Calculated properties

Crystal & Space group & Functional & Remark & Net magnetic moment [μB per formula unit] \\
\hline
2H-CdI$_{2}$ & - & r²SCAN & - & 0.00 \\
Ra$_{2}$Nb$_{2}$O$_{7}$ & Cmc2$_{1}$, no. 36 & r²SCAN & - & 0.00 \\
In$_{3}$B$_{7}$N$_{10}$ & P-6, no. 174 & r²SCAN & - & 0.00 \\
Li$_{2}$SrSn$_{2}$Te$_{4}$ & R-3m, no. 166 & r²SCAN & - & 0.00 \\
CaZn2Sb2 & P-3m1 & r²SCAN & - & 0.00 \\
Hf2Se & R3m & r²SCAN & - & 0.00 \\
Ba24AuIn16P31 & P1 & HSEsol & - & 0.00 \\
Tl$_{2}$GaNp$_{3}$O$_{12}$ & C2/m, no. 12 & r²SCAN & - & 0.00 \\
ZnGe2P2 & P1 & r2SCAN+rVV10 & - & 0.00 \\
NiFe2TiO6 & Imma & r2SCAN+U & - & 0.5 \\
CaInVF$_{6}$ & P312, no. 149 & r²SCAN & - & 2.00 \\
MgZrCo$_{4}$ & F-43m, no. 216 & r²SCAN & - & 5.27 \\
Co2FeSi & Fm-3m & BEEF-vdW & - & 5.6 \\
triclinic Pd15ReSe32 & P-1 & r²SCAN & - & 1.41 \\
NbW$_{9}$ & R-3m, no. 166 & r²SCAN & - & 0.00 \\
VRh2Ga & I4/mmm & HSE & - & 1.23 \\
U$_{4}$BeSi$_{3}$ & Pm, no. 6 & r²SCAN & - & 0.00 \\
Mn2IrAl & F-43m & HSE & other calculations of this phase find no net moment & 8.13 \\
Sr$_{2}$Ca$_{8}$Mg & C2/m, no. 12 & r²SCAN & - & 1.20 \\
1T-VSe$_{2}$ & - & OFR2 & in its own antiferromagnetic order & 0.00 \\
Eu$_{4}$SnSb$_{2}$ & I-42d, no. 122 & PBE+U & - & 0.00 \\
Sc2FeIr & Fm-3m & r²SCAN & - & 0.00 \\
Tl6MnBr8 & Fm-3m & r2SCAN+U+rVV10 & - & 0.00 \\
LiCa$_{3}$OsO$_{6}$ & R-3c, no. 167 & HSE & - & 0.00 \\